DFT results

Compound, Functional, Closest B–O contact distance [Å], Closest Li–O contact distance [Å]
LBO (LBO), DFT-r2SCAN, 1.35, 1.99